DFT results

r²SCAN gives Sr₂GdOsO₆ in C2/m a cell volume V of 282.2 Å³ and a number of formula units Z of 2.

rev-vdW-DF2 predicts that VPt₂S₃Se₃ in Cm has a unit-cell volume (Z = 2) of 349.7 Å³ and a volume per atom of 19.43 Å³.

SevenNet-l3i5 (machine-learned potential) gives pyrochlore Bi₂Os₂O₇ a cell volume V (Z = 8) of 1143 Å³ and a volume per atom of 12.98 Å³.

PET-OMat-S (machine-learned potential) gives CoPtB2 in C2/m a unit cell volume (Z = 4) of 151.0 Å³.

r2SCAN+D3(BJ) gives GeS₂ (germanium disulfide) in P4₂/nmc a unit-cell volume (6 atoms) of 132.5 Å³.

PET-OMAD-S (machine-learned potential) predicts that ordered InAs₀.₂Sb₀.₈ in R-3m has a unit cell volume (hexagonal axes) of 792.7 Å³ and a number of atoms in the cell of 30.

r²SCAN gives Fe₃Ru in P-6m2 a unit cell volume (Z = 1) of 50.60 Å³.

PW91 predicts that LiZrPt2 in Fm-3m has a cell volume V of 265.6 Å³, a number of atoms in the cell of 16 and a volume per atom of 16.60 Å³.

GGA-PBEsol predicts that ordered Ti₀.₅Zr₀.₅O₂ in I-4m2 has a volume of the conventional unit cell of 153.3 Å³ and a number of atoms in the cell of 12.

GGA-PBEsol predicts that Pd₈AgGe₂ in C2/m has a unit cell volume (22 atoms) of 326.5 Å³.

r2SCAN+rVV10 predicts that Li₂ZnSiTe₄ in I-4 has a cell volume V of 460.8 Å³ and a number of formula units Z of 2.

BEEF-vdW predicts that VZr2S6 in P-31m has a unit cell volume of 205.9 Å³ and a number of atoms in the cell of 9.